Cd4SnSiO8 (P2/m) / MACE-MPA-0 (machine-learned potential) / conventional cell volume 172.3 Å³ / number of atoms in the cell 14 / volume per atom 12.31 Å³
ScMgZn4 (F-43m) / r2SCAN / unit cell volume (Z = 4) 391.4 Å³
MgLa2TiO6 (P21/c) / PBEsol / cell volume (Z = 2) 241.8 Å³
rock salt CsH / r²SCAN+D3(BJ) / unit-cell volume (8 atoms) 252.5 Å³ / volume per atom 31.56 Å³
Ru4PtAl5 (P4/mmm) / PBEsol / unit cell volume 133.5 Å³ / number of atoms in the cell 10
LaIn7 (No. 225) / r2SCAN / volume of the unit cell (32 atoms) 867.8 Å³ / volume per atom 27.12 Å³
Rb2MgHF3 (No. 71) / r²SCAN+rVV10 / unit cell volume (Z = 2) 223.1 Å³
CaV3O8 (No. 12) / PBEsol / cell volume (24 atoms) 317.8 Å³ / volume per atom 13.24 Å³
TiVGe4 (No. 22) / r2SCAN / unit-cell volume 363.0 Å³ / number of formula units Z 4
SnTeS4 (No. 31) / rVV10 / unit cell volume 294.8 Å³ / number of atoms in the cell 12
ScZrV2P2 (No. 107) / OFR2 / volume of the unit cell 182.0 Å³ / number of formula units Z 2
LaPdMnGe2 (No. 119) / BEEF-vdW / unit cell volume (Z = 2) 198.8 Å³ / volume per atom 19.88 Å³
Zn2GeSe4 (I-4) / HSE06 / conventional cell volume (Z = 2) 338.8 Å³
LaSc2S4I (No. 123) / LDA / unit cell volume 232.4 Å³ / number of formula units Z 1 / volume per atom 29.05 Å³
double perovskite Ba2LaIrO6 (No. 148) / PBE / unit cell volume (hexagonal axes) 483.1 Å³ / number of atoms in the cell 30 / volume per atom 16.10 Å³
L12 TiPd3 (Pm-3m) / vdW-DF-cx / unit cell volume 58.00 Å³ / number of atoms in the cell 4
half-Heusler TiNiSn (No. 216) / LDA / volume of the conventional unit cell (12 atoms) 195.5 Å³
Ag5Sn (No. 65) / r2SCAN / unit cell volume 219.7 Å³ / number of formula units Z 2
CdZn3Te4 (No. 156) / PBEsol / volume of the unit cell 235.6 Å³ / number of atoms in the cell 8 / volume per atom 29.46 Å³
TiAuSi2 (No. 123) / r²SCAN+SOC / volume of the unit cell (Z = 1) 59.63 Å³
In2AsTe (No. 123) / r2SCAN / volume of the conventional unit cell 105.8 Å³ / number of atoms in the cell 4
Pd2IrNiSi8 (No. 10) / PBEsol / unit-cell volume 179.0 Å³ / number of atoms in the cell 12
GeAsTe (No. 12) / rev-vdW-DF2 / cell volume (12 atoms) 329.6 Å³
LaYN2 (C2/m) / PET-MAD-S 1.6+D3(BJ) (machine-learned potential) / unit cell volume 259.5 Å³ / number of formula units Z 4
Rb2Te5 (C2/m) / HSE06+D3 / volume of the conventional unit cell (14 atoms) 508.3 Å³
Ag6Se2S (No. 136) / r2SCAN / cell volume (18 atoms) 419.0 Å³
Be2Al2Si2P5N (No. 1) / PET-OMat-S+D3(BJ) (machine-learned potential) / cell volume V (Z = 1) 187.3 Å³
Ag3TaS4 (No. 215) / r2SCAN / volume of the conventional unit cell 188.6 Å³ / number of formula units Z 1 / volume per atom 23.57 Å³
Al5NAs2Bi2 (No. 160) / r2SCAN / cell volume (hexagonal axes, 30 atoms) 707.2 Å³
Na2TeO3 (No. 150) / r²SCAN+D3(BJ) / volume of the conventional unit cell 179.7 Å³ / number of atoms in the cell 12
zinc blende HfC / PBEsol / unit cell volume (Z = 4) 125.0 Å³
AlB3As2P2 (No. 42) / LDA / cell volume (32 atoms) 456.0 Å³